Sc4Cu3Au (No. 229)
functional: DFT (r2SCAN)
remark: doubtful: the cell and its end members may not have kept one structure
ΔE_mix vs. Pm-3m ScAu and Pm-3m ScCu: -0.154 meV per atom